Within r2SCAN, a C2 Hf3 N1(10-1) slab in C2/m is found to have a work function of 3.02 eV.
The (010) surface of SrCo2Sn8 in Cccm (ending in half a plane of Sn over 2 Sn and Sn) was studied in r2SCAN, where its work function equals 4.19 eV.
a Ga7 In1 Sr2(001) slab in P-4m2 (terminated by Ga over InGa) was studied in r2SCAN, where its work function equals 4.35 eV.
an Ag1 Cu1 Ge1 Se3(110) slab in Cc (terminated by Cu over Se) was studied in r2SCAN, where its work function equals 4.18 eV.
Within HSE06, a film with its surfaces parallel to the (11-20) planes of Ni2 Pd1 Pt1 (approx. thickness 8 Å, Zn instead of the outermost Pd) (remark: doubtful) is found to have a work function of 4.20 eV.
a Ta1 W7(112) slab in P4/mmm was studied in r2SCAN+rVV10, where its work function equals 4.91 eV.
Within r2SCAN, a B4 Cr2 Mn1 Mo3(113) slab in Amm2 (terminated by Cr over MoB2) is found to have a work function of 4.20 eV.
Within PBEsol, an Al1 Co2 Ta2(100) slab in P4/mbm (d_slab = 6.8 Å) is found to have a work function of 4.26 eV.
Within MS-B86bl, a film with its surfaces parallel to the (001) planes of Ca1 In2 Ir4 Sn4 (~14 Å thick, indexed on the ordered crystal's axes) is found to have a work function of 4.60 eV.
a Co2 Cu2 Pt1(110) slab in Immm (d_slab = 8.4 Å) was studied in HSE06 (remark: doubtful: the cells may be in different spin or electronic states, so their differences needn't come from the stated change), where its work function equals 4.79 eV.
an Ir5 Mg1 Mo4(110) slab in P4/mmm (d_slab = 5.9 Å) was studied in HSE03, where its work function equals 4.65 eV.
Within HSE06, a C5 Ta4 W1(100) slab in C2/m (d_slab = 13.5 Å) is found to have a work function of 4.21 eV.